DFT (r2SCAN) gives tetragonal Co2IrRh9 (P4/mmm) a g(E_F) of 0.97 per eV per atom.
DFT (r2SCAN) gives hexagonal CaGeNi2 (P63/mmc) a g(E_F) of 0.54 per eV per atom.
DFT (r2SCAN) gives tetragonal AuNiV2 (P4/mmm) a g(E_F) of 0.95 per eV per atom.
DFT (r2SCAN) predicts that orthorhombic Cu4Ga4Ti3 (Immm) has a g(E_F) of 0.45 per eV per atom.
DFT (r2SCAN) predicts that orthorhombic AsPd6Zn5 (Immm) has a g(E_F) of 0.32 per eV per atom.
DFT (r2SCAN) predicts that Ca2MnGa3 (Cmcm) has a g(E_F) of 0.30 per eV per atom.
DFT (r2SCAN) gives tetragonal Cu9Ni2Pd (P4/mmm) a g(E_F) of 0.44 per eV per atom.
DFT (r2SCAN) gives tetragonal Fe2Rh3 (I4/mmm) a g(E_F) of 0.27 per eV per atom.
DFT (r2SCAN) predicts that tetragonal CuPd4Y5 (P4/mmm) has a g(E_F) of 0.61 per eV per atom.
DFT (r2SCAN) gives tetragonal CMgSc2Si (P4/mmm) a g(E_F) of 0.089 per eV per atom.
DFT (r2SCAN) predicts that tetragonal Au4Ca2Si3Zn (P-4m2) has a g(E_F) of 0.37 per eV per atom.
DFT (r2SCAN) gives orthorhombic Ir2SbSn (Pmc21) a g(E_F) of 0.23 per eV per atom.
DFT (r2SCAN) gives orthorhombic MgPd14Rh (Amm2) a g(E_F) of 1.10 per eV per atom.
DFT (r2SCAN) predicts that hexagonal AuBiC2Zr4 (P-6m2) has a g(E_F) of 0.63 per eV per atom.
DFT (r2SCAN) gives tetragonal Mo3Ta2 (P4/mmm) a g(E_F) of 0.47 per eV per atom.
DFT (r2SCAN) predicts that monoclinic Al9Co3Y2 (C2/c) has a g(E_F) of 0.41 per eV per atom.
DFT (r2SCAN) predicts that tetragonal InPd4Sn3Y2 (P-4m2) has a g(E_F) of 0.48 per eV per atom.
DFT (r2SCAN) gives tetragonal CuLa5Ni2 (I4/mcm) a g(E_F) of 0.87 per eV per atom.
DFT (r2SCAN) predicts that hexagonal AlPdPr (P-62m) has a g(E_F) of 0.59 per eV per atom.
DFT (r2SCAN) predicts that hexagonal ordered Ba0.5Ca0.5Pt (P-6m2) has a g(E_F) of 0.33 per eV per atom.
DFT (r2SCAN) gives RhAuGa4 (Imma) a g(E_F) of 0.35 per eV per atom.
DFT (r2SCAN) gives NiCu3 (P63/mmc) a g(E_F) of 0.47 per eV per atom.
DFT (r2SCAN) predicts that orthorhombic Ni4Zn9Zr11 (Cmmm) has a g(E_F) of 0.62 per eV per atom.
DFT (r2SCAN) gives hexagonal DyRh3Si2 (P6/mmm) a g(E_F) of 0.24 per eV per atom.